DFT results

Compound, Space group, Method, Result
PoOBr2, P2_1/m, r2SCAN+rVV10, unit-cell volume 219.0 Å³; number of formula units Z 2
CdPbO3, R-3, GGA-PBEsol, cell volume V (hexagonal axes) 420.9 Å³; number of atoms in the cell 30; volume per atom 14.03 Å³